DFT results

Formula  Space group  Functional  Result
K2S3  No. 36  DD-r2SCANH  calculated band gap E_g 3.30 eV
Ti6NbC  No. 164  r²SCAN  E_f -0.18 eV/atom